Within r2SCAN+rVV10, AsBi<sub>2</sub>Y<sub>3</sub> (space group #139) is found to have a band centre from the Fermi level (filled shells, As 4s) of -10.51 eV, an electrons per atom (filled shells, As 4p) of 4.0 and a band centre from the Fermi level (filled shells, As 4p) of -2.50 eV. Within r2SCAN+rVV10, ScSnTe (space group #129) is found to have a band centre from the Fermi level (filled shells, Te 5s) of -11.25 eV, an electrons per atom (filled shells, Te 5p) of 4.5 and a band centre from the Fermi level (filled shells, Te 5p) of -2.88 eV. Within r2SCAN+rVV10, GaTe<sub>4</sub>Zn<sub>2</sub> (space group #121) is found to have a band centre from the Fermi level (filled shells, Te 5s) of -10.78 eV, an electrons per atom (filled shells, Te 5p) of 4.6 and a band centre from the Fermi level (filled shells, Te 5p) of -2.14 eV. Within r2SCAN+rVV10, La<sub>5</sub>RhS<sub>4</sub> (space group #139) is found to have a band centre from the Fermi level (filled shells, S 3p) of -4.57 eV. As<sub>2</sub>InTe<sub>3</sub>Y<sub>6</sub> (space group #12) was studied in r2SCAN+rVV10, where its band centre from the Fermi level (filled shells, Te 5p) equals -4.06 eV.